Calculated properties

Crystal; Symmetry; Functional; B_0 [GPa]; observed
Ta2N; P-3m1; r²SCAN; 292; Ta2N (phase not stated): bulk modulus = 360 GPa
Cr3GeN; P-421m; r²SCAN; 126; -
Sr₃Ag₂Zn₂As₄; #164; PET-OMAD-S (machine-learned potential); 55; -
Al2Si2TeS; P2/m; rVV10; 38; -
CdZrTe₂I₂; #164; r2SCAN+D4; 21; -
La₄RuZn; #216; r²SCAN; 48; -
Ba₃Sb₂; #62; r2SCAN+rVV10; 27; -
Co₂FeSi; #225; r²SCAN; 227; -
Fr₂NaBiH₂F₄; #139; HSE; 26; -
C₁₈H₁₆CdN₁₄O₂; #2; r2SCAN+rVV10; 25; -
Rb₂GeSb₂; #72; r²SCAN; 16; -
CdZn₃S₃Te; #8; PET-OMAD-S (machine-learned potential); 60; -